First-principles data

formula, symmetry, system, method, remark, result, experiment
HfTa3C4, Pm-3m, "neutral vacant C site, site 1b at 0.5 0.5 0.5, C-rich", DFT (r2SCAN), -, formation enthalpy 0.58 eV, -
Rh2O3(II)-type gallia, -, -, HISS, -, calculated electronic band gap 5.47 eV, Ga2O3 (C2/m): band gap = 4.8 eV
IrNi2Ge4, R-3m, -, DFT-LDA, -, average DOS within approximately ±0.2 eV of the Fermi level 0.330 states/eV per atom, -
NaPt3B, P6/mmm, -, DFT (r2SCAN), -, electron-phonon interaction constant λel-ph 0.21; percentage of the electron-phonon coupling constant λ from the three lowest branches 31 %; superconducting transition temperature 0.00 K; Tc (anisotropic) 0.00 K; γ (with electron-phonon mass enhancement) 3.9 mJ/(K² mol of formula units); density of states at the Fermi level for both spins 0.28 per eV per atom, -
Sr4CrTaO8, Cmmm, at 600 K, r2SCAN+U, -, cubic anharmonic force as a percentage of the harmonic force at classical thermal displacements 19; four-phonon share of heat-carrying phonon scattering in per cent 22; Wigner coherence term as a percentage of total κL 26, -
Zr4FeRh3, P4/mmm, -, DFT (r2SCAN), -, resistivity–mean free path product along the worst axis 61.9 ×10⁻¹⁶ Ω m², -
BaYNi2Si2, P4mm, -, DFT (PBEsol), -, cell volume per atom 20.2 Å³ per atom, -
Mg7PtGe2, P3m1, -, DFT (r2SCAN), -, unscreened plasma energy of the conduction electrons 3.61 eV; unscreened plasma energy (minimum over polarisation directions) 3.34 eV; lowest plasmon frequency 13.32 eV; opaque-surface solar absorptance α_sol 51 %; visible light transmission (VLT) through a 10 nm film 21 %; width of the hyperbolic region 0.00 eV, -
La2Cu2Ga, Cmmm, -, DFT (r2SCAN), -, ratio of absorption cross-section to particle volume for a small sphere suspended in water at wavelengths of 400 to 700 nm 20 μm²/μm³; ratio of absorption cross-section to particle volume for a small sphere suspended in water at wavelengths of 700 to 1350 nm 5.7 μm²/μm³, -
YRh4O8, R-3m, -, DFT (r2SCAN), -, Y 4d projected DOS at the Fermi level (states/eV per Y atom) 0.004; Rh 4d projected DOS at the Fermi level (states/eV per Rh atom) 0.16; O 2p projected DOS at the Fermi level (states/eV per O atom) 0.051, -
Ce2PrNd3N6, C2/m, -, hybrid DFT (HSE06), 4f levels left out, calculated electronic band gap 0.00 eV, -
PdIn6Ga2O8, Fm-3m, valence-band holes, HSE06+SOC, "The holes are so heavy that they may hop rather than move in bands, which the calculation assumes", highest power factor normalised by the relaxation time at room temperature 33 ×10¹⁰ W/(m K² s); highest power factor normalised by the relaxation time at 600 K 42 ×10¹⁰ W/(m K² s); highest power factor normalised by the relaxation time at 900 K 44 ×10¹⁰ W/(m K² s), -
RbGdSiSe4, P21, 155Gd Mössbauer parameters, r2SCAN+rVV10, -, Gd IS (vs. SmPd3 source) 0.57 mm/s; nuclear quadrupole coupling constant of gadolinium -3.14 mm/s; EFG Vzz (Gd) -7.13 ×10²¹ V/m²; η of the EFG at Gd 0.72, -
LiCa2SiN3, P21/c, at 300 K, DFT (r2SCAN), -, cubic anharmonic force as a percentage of the harmonic force at classical thermal displacements 14; four-phonon share of heat-carrying phonon scattering in per cent 10; Wigner coherence term as a percentage of total κL 18, -
Ti2RuRh9, P4/mmm, -, DFT (r2SCAN), -, colour parameter L* 87; redness (a*) 1; colour coordinate b* 0.00; CIELAB chroma 1, -
P3221 SiO2(10-10) on R-3m MgB9N(0001), -, -, r2SCAN+rVV10, -, shortest distance across the interface 1.43 Å, -
V2O5, C2/m, electrons, HSE06+SOC, -, thermopower S with 1e+18 carriers/cm³ at 600 K -731 μV/K; thermopower S with 1e+19 carriers/cm³ at 600 K -533 μV/K; thermopower S with 1e+20 carriers/cm³ at 600 K -336 μV/K; thermopower S with 1e+21 carriers/cm³ at 600 K -151 μV/K, -
YZnAsO, P4/nmm, -, DFT (r2SCAN), -, bulk elastic modulus 83 GPa, -
MoCr3Al2C2, P3m1, -, SevenNet-l3i5 (machine-learned potential), -, elastic stiffness constant C44 67.35 GPa; Poisson's ratio (Voigt–Reuss–Hill average) 0.323; longitudinal wave velocity of the polycrystalline aggregate 6.596 km/s; aggregate shear-wave velocity VS 3.376 km/s; Debye temperature from elastic constants 495.2 K, -
Y6Ru5Cu, Immm, -, DFT (r2SCAN), -, unscreened plasma energy of the conduction electrons 4.87 eV; lowest plasmon frequency 11.47 eV; −Re(ε)/Im(ε) at a wavelength of 633 nm 0.33; opaque-surface solar absorptance α_sol 41 %; visible light transmission (VLT) through a 10 nm film 36 %; width of the hyperbolic region 0.00 eV, -
bixbyite indium sesquioxide, -, "diffusion of interstitial Fe, q=+3, unpaired electrons: 5", hybrid DFT (HSE06), -, Em (3D) 1.11 eV, -
C19H15OP, P-1, -, r2SCAN+rVV10, -, Bader volume averaged over C sites 11.4 Å3; Bader volume averaged over H sites 6.6 Å3; Bader volume averaged over P sites 17.3 Å3; Bader volume averaged over O sites 18.0 Å3, -
KMnUS3, Cmcm, -, DFT (r2SCAN), -, Bader volume averaged over K sites 22.0 Å3; Bader volume averaged over Mn sites 13.2 Å3; Bader volume averaged over U sites 20.5 Å3; Bader volume averaged over S sites 32.3 Å3, -
BaPt(BO3)2, R-3, at 300 K, DFT (r2SCAN), -, median mean free path (MFP) of heat-conducting phonons 57 nm; median vg of heat-carrying phonons 2.7 km/s; median τ of heat-carrying phonons 17 ps, -